r²SCAN predicts that Sc$_{12}$Ni$_5$Sn (Immm) has an electron occupation of the 5p subshell per tin atom of 3.6 and a mean energy of the filled tin 5p states measured from the Fermi level of -2.52 eV.

r²SCAN gives Ti$_3$Ta$_2$Al$_2$ (R-3m) a mean atomic volume of 17.0 A^3/atom.

r²SCAN+rVV10 with HSE06 band edges predicts that Ge(110) on a Sr$_3$GeO(100) substrate has a VBO (Ge relative to Sr$_3$GeO) of -0.121 eV and a CBO (Ge relative to Sr$_3$GeO) of -0.108 eV.

r²SCAN+rVV10 predicts that cubic BN(110) on top of SrO(100), lattice match 2 has an ideal work of separation (W$_{sep}$) of 1.34 J m⁻², a d$_{min}$ (film–substrate) of 1.50 Å and an interface dipole potential step ΔV of 4.27 eV.